Simulation summary

* stannite Cu₂ZnSiS₄: r2SCAN meta-GGA computed energy gap 1.7 eV; vs expt.: Cu2ZnSiS4 (β): optical gap 3.2 eV (powder, approximate, absorption edge of α/β mixture, diffuse reflectance)
* In₂ScAlO₆ (C2/m): GGA-PBEsol (remark: without LO-TO splitting) highest optical phonon frequency at Γ 692 1/cm
* ZrCo₃B₂ (P6/mmm): r2SCAN meta-GGA bulk modulus B0 263 GPa
* RbTl₂NpCl₈ (P2/m): r2SCAN+rVV10 formation energy from the elements -1.7 eV per atom